DFT results

crystal	space group	theory	calculated derivative of the smallest direct gap with respect to ln V [eV]	B [GPa]
barium trisulfide	P-421m, No. 113	r²SCAN+rVV10	0.27	41.7
BaMgSi	Pnma, No. 62	r2SCAN meta-GGA	-0.96	29.4
alpha-strontium dibromide	-	r²SCAN+rVV10	-1.28	27.1